DFT results

At the DFT-r2SCAN level, MgCu5Zn4 (P4/mmm) shows a reflectance (λ = 450 nm) of 51 %, a reflectance (λ = 550 nm) of 49 %, a reflectance (λ = 633 nm) of 92 % and a reflectance (λ = 650 nm) of 93 %.
According to r2SCAN+U+rVV10 shifted to the HSE06 gap, MnFe2I6Br2 (P-3) has a calculated E_onset − E_g of 0.15 eV, a direct absorption onset at α = 10 μm⁻¹ of 2.18 eV, an α at 589 nm (direct transitions only) of 0.00 per μm and an ideal solar conversion efficiency of a 0.5 micron thick PV cell without phonon-assisted absorption of 18.3 %.